With r²SCAN, we obtain for NiAs-type MgSe [P6₃/mmc, #194] a vibrational entropy at 50 K of 4.8 J/(mol K), a vibrational entropy at 100 K of 19.6 J/(mol K), a vibrational entropy at 200 K of 45.8 J/(mol K), a vibrational entropy at 298 K of 63.8 J/(mol K), a vibrational entropy at 600 K of 97.4 J/(mol K) and a vibrational entropy at 1000 K of 122.6 J/(mol K). In experiments on MgSe (phase not stated), the standard entropy is 62.8 J/(mol K) (298 K).
With r²SCAN, we obtain for Zr2NbSi2 [P4/mbm] an energy above the hull (EAH) of 0.0 meV per atom, an atomisation energy per atom of 6.34 eV atom⁻¹, a Fermi-level density of states of 0.36 per eV per atom, a band-structure Sommerfeld coefficient γ_band of 4.25 mJ/(mol K²) and a ρ of 6.20 g cm⁻³.
With r²SCAN, we obtain for Ga₄ZrSc [Immm, #71] an energy above the hull (EAH) of 57 meV per atom, an atomisation energy per atom of 4.09 eV atom⁻¹, a Fermi-level density of states of 0.30 per eV per atom, a band-structure Sommerfeld coefficient γ_band of 4.26 mJ/(mol K²) and a ρ of 6.59 g cm⁻³.
With r²SCAN, we obtain for AlAu₂Hf₃ [Fd-3m, #227] an energy above the hull (EAH) of 95 meV per atom, an atomisation energy per atom of 5.37 eV atom⁻¹, a Fermi-level density of states of 0.59 per eV per atom, a band-structure Sommerfeld coefficient γ_band of 8.40 mJ/(mol K²), a ρ of 13.86 g cm⁻³ and an E_form (SOC) of -0.489 eV atom⁻¹.
Calculations on CoRu₇ [Fm-3m, #225] with PBEsol+DMFT yield a Sommerfeld coefficient γ of 24.880 mJ/(mol K²).
Calculations on GeSeS [P2₁/c, #14] with r2SCAN+rVV10 yield a vibrational entropy at 50 K of 15.3 J/(mol K), a vibrational entropy at 100 K of 37.8 J/(mol K), a vibrational entropy at 200 K of 73.8 J/(mol K), a vibrational entropy at 298 K of 99.6 J/(mol K), a vibrational entropy at 600 K of 149.4 J/(mol K) and a vibrational entropy at 1000 K of 186.9 J/(mol K).
Calculations on a-Te₀.₇₉Ge₀.₁₃Sb₀.₀₈ with r2SCAN+rVV10 (remark: a learned potential made the glass) yield a vibrational entropy at 300 K of 6.03 k_B per atom and a zero-point vibrational energy of 17.7 meV per atom.
Calculations on Ga₂ZnAg [P4/mmm, #123] with r²SCAN yield an energy above the hull (EAH) of 132 meV per atom, an atomisation energy per atom of 2.40 eV atom⁻¹, a Fermi-level density of states of 0.30 per eV per atom, a band-structure Sommerfeld coefficient γ_band of 2.88 mJ/(mol K²) and a ρ of 7.84 g cm⁻³.
With r²SCAN, we obtain for YScZr2P4 [P2/m] an energy above the hull (EAH) of 26 meV per atom, an atomisation energy per atom of 5.78 eV atom⁻¹, a Fermi-level density of states of 0.40 per eV per atom, a band-structure Sommerfeld coefficient γ_band of 7.44 mJ/(mol K²) and a ρ of 4.68 g cm⁻³.
With r²SCAN, we obtain for Ru₅V₄Ge [P4/mmm, #123] an energy above the hull (EAH) of 59 meV per atom, an atomisation energy per atom of 5.71 eV atom⁻¹, a Fermi-level density of states of 0.87 per eV per atom, a band-structure Sommerfeld coefficient γ_band of 20.5 mJ/(mol K²) and a ρ of 9.65 g cm⁻³.
With r²SCAN, we obtain for ε-SnAg₃ a C_V,m at 50 K of 58.8 J/(mol K), a C_V,m at 100 K of 86.0 J/(mol K), a C_V,m at 200 K of 96.0 J/(mol K), a C_V,m at 298 K of 98.0 J/(mol K), a C_V,m at 600 K of 99.2 J/(mol K) and a C_V,m at 1000 K of 99.6 J/(mol K).
With r2SCAN+rVV10, we obtain for SbTeSe3 [P21/m] an energy above the hull (EAH) of 116 meV per atom, an atomisation energy per atom of 2.72 eV atom⁻¹, a Fermi-level density of states of 0.08 per eV per atom, a band-structure Sommerfeld coefficient γ_band of 0.95 mJ/(mol K²), a ρ of 5.09 g cm⁻³ and an E_form (SOC) of -0.031 eV atom⁻¹.
Calculations on In3AsTe3 [Cm] with r2SCAN+rVV10 yield a vibrational entropy at 50 K of 66.5 J/(mol K), a vibrational entropy at 100 K of 143.5 J/(mol K), a vibrational entropy at 200 K of 247.8 J/(mol K), a vibrational entropy at 298 K of 314.3 J/(mol K), a vibrational entropy at 600 K of 434.0 J/(mol K) and a vibrational entropy at 1000 K of 522.9 J/(mol K).
Calculations on In₇NaSb₇ [P-3m1, #164] with r2SCAN+rVV10, harmonic yield an upper-to-lower edge frequency ratio of the lowest phonon band gap (r2SCAN, 1 if no gap) of 1, a r2SCAN zero-point vibrational energy of 21.6 meV per atom and a vibrational contribution to the entropy at 298 K using the r²SCAN functional of 664 J/(mol K).
Calculations on AlPd₂Ni₃ [C2/m, #12] with PBEsol+DMFT yield a Sommerfeld coefficient γ of 28.158 mJ/(mol K²).
Calculations on RuBa₂O₂Se₂ [C2/m, #12] with r²SCAN yield a vibrational entropy at 50 K of 28.0 J/(mol K), a vibrational entropy at 100 K of 83.3 J/(mol K), a vibrational entropy at 200 K of 170.1 J/(mol K), a vibrational entropy at 298 K of 231.0 J/(mol K), a vibrational entropy at 600 K of 345.8 J/(mol K) and a vibrational entropy at 1000 K of 433.3 J/(mol K).
Calculations on Zn3Co [I4/mmm] with PBEsol+DMFT yield a Sommerfeld coefficient γ of 8.048 mJ/(mol K²).
With r²SCAN, we obtain for W₃Ti [Fm-3m, #225] a vibrational entropy at 50 K of 8.8 J/(mol K), a vibrational entropy at 100 K of 37.2 J/(mol K), a vibrational entropy at 200 K of 88.8 J/(mol K), a vibrational entropy at 298 K of 124.8 J/(mol K), a vibrational entropy at 600 K of 192.0 J/(mol K) and a vibrational entropy at 1000 K of 242.4 J/(mol K).
With r2SCAN+U, we obtain for VCs₂F₄ [I4/mmm, #139] a vibrational entropy at 50 K of 30.8 J/(mol K), a vibrational entropy at 100 K of 83.3 J/(mol K), a vibrational entropy at 200 K of 170.1 J/(mol K), a vibrational entropy at 298 K of 231.7 J/(mol K), a vibrational entropy at 600 K of 347.9 J/(mol K) and a vibrational entropy at 1000 K of 435.4 J/(mol K).
Calculations on VTi₅N₃ [Cmmm, #65] with r²SCAN yield an energy above the hull (EAH) of 40 meV per atom, an atomisation energy per atom of 6.10 eV atom⁻¹, a Fermi-level density of states of 0.42 per eV per atom, a band-structure Sommerfeld coefficient γ_band of 8.91 mJ/(mol K²) and a ρ of 5.12 g cm⁻³.
Calculations on V5Ru6Zn [Immm] with r²SCAN yield an energy above the hull (EAH) of 17 meV per atom, an atomisation energy per atom of 5.56 eV atom⁻¹, a Fermi-level density of states of 0.72 per eV per atom, a band-structure Sommerfeld coefficient γ_band of 20.3 mJ/(mol K²) and a ρ of 9.62 g cm⁻³.
Calculations on Pd₂Mg₄La [P4₂/mnm, #136] with r²SCAN yield an energy above the hull (EAH) of 7 meV per atom, an atomisation energy per atom of 3.24 eV atom⁻¹, a Fermi-level density of states of 0.50 per eV per atom, a band-structure Sommerfeld coefficient γ_band of 8.26 mJ/(mol K²) and a ρ of 4.99 g cm⁻³.
Calculations on Mo₂Ta₅ [C2/m, #12] with r²SCAN yield an energy above the hull (EAH) of 0.0 meV per atom, an atomisation energy per atom of 7.43 eV atom⁻¹, a Fermi-level density of states of 0.80 per eV per atom, a band-structure Sommerfeld coefficient γ_band of 13.30 mJ/(mol K²), a ρ of 15.07 g cm⁻³ and an E_form (SOC) of -0.147 eV atom⁻¹.
With r²SCAN, we obtain for AuSrAs₂ [Cmcm, #63] an energy above the hull (EAH) of 122 meV per atom, an atomisation energy per atom of 3.41 eV atom⁻¹, a Fermi-level density of states of 0.39 per eV per atom, a band-structure Sommerfeld coefficient γ_band of 3.72 mJ/(mol K²), a ρ of 7.64 g cm⁻³ and an E_form (SOC) of -0.685 eV atom⁻¹.